{"formula": "HfTaCo5Ni", "sg": "Immm", "case": "double counting: fixed, kelvin: 600", "xc": "r²SCAN+DMFT at 600 K with a fixed double counting, paramagnetic", "PM-state E_gap (DMFT) [eV]": 0.0}
{"formula": "CrV2Te4", "sg": "#8", "xc": "r²SCAN+DMFT at 600 K with a fixed double counting, paramagnetic", "PM-state E_gap (DMFT) [eV]": 0.0, "maximum DMFT instantaneous local moment √⟨m_z²⟩ [μB]": 3.55, "maximum persistent local magnetic moment along one axis in the paramagnetic state (DMFT) [μB]": 3.33}
{"formula": "Ba3MoTcO7", "sg": "#63", "case": "double counting: following, bands: r2scan, kelvin: 600", "xc": "r²SCAN+DMFT at 600 K, paramagnetic", "PM-state E_gap (DMFT) [eV]": 0.0, "local magnetic moment at long times in dynamical mean-field theory [μB]": 2.16, "instantaneous on-site magnetic moment m_inst (DMFT) [μB]": 2.56}
{"formula": "LiLaNi", "sg": "#63", "xc": "PBEsol+DMFT at 600 K with a fixed double counting, paramagnetic", "PM-state E_gap (DMFT) [eV]": 0.0, "DMFT mass enhancement 1/Z": 1.09, "Sommerfeld constant per formula unit calculated within DMFT [mJ/(mol K²)]": 6.6, "maximum DMFT instantaneous local moment √⟨m_z²⟩ [μB]": 1.01, "maximum persistent local magnetic moment along one axis in the paramagnetic state (DMFT) [μB]": 0.05}
{"formula": "Sc4Ni2Tl5", "sg": "#10", "xc": "PBEsol+DMFT at 600 K with a fixed double counting, paramagnetic", "PM-state E_gap (DMFT) [eV]": 0.0, "DMFT mass enhancement 1/Z": 1.00, "Sommerfeld constant per formula unit calculated within DMFT [mJ/(mol K²)]": 15.4, "maximum DMFT instantaneous local moment √⟨m_z²⟩ [μB]": 1.01, "maximum persistent local magnetic moment along one axis in the paramagnetic state (DMFT) [μB]": 0.00}
{"formula": "ZrTi2H4", "sg": "#227", "xc": "PBEsol+DMFT at 600 K with a fixed double counting, paramagnetic", "PM-state E_gap (DMFT) [eV]": 0.0, "DMFT mass enhancement 1/Z": 1.17, "Sommerfeld constant per formula unit calculated within DMFT [mJ/(mol K²)]": 1.2, "maximum DMFT instantaneous local moment √⟨m_z²⟩ [μB]": 1.64, "maximum persistent local magnetic moment along one axis in the paramagnetic state (DMFT) [μB]": 0.10}
{"formula": "NiCoS4", "sg": "#14", "case": "double counting: fixed, bands: pbesol, kelvin: 600", "xc": "PBEsol+DMFT at 600 K with a fixed double counting, paramagnetic", "PM-state E_gap (DMFT) [eV]": 0.0, "DMFT mass enhancement 1/Z": 2.20, "Sommerfeld constant per formula unit calculated within DMFT [mJ/(mol K²)]": 25.9, "maximum persistent local magnetic moment along one axis in the paramagnetic state (DMFT) [μB]": 0.70, "maximum DMFT instantaneous local moment √⟨m_z²⟩ [μB]": 1.49}
{"formula": "YCo4Ir", "sg": "#187", "case": "double counting: fixed, kelvin: 600", "xc": "r²SCAN+DMFT at 600 K with a fixed double counting, paramagnetic", "PM-state E_gap (DMFT) [eV]": 0.0}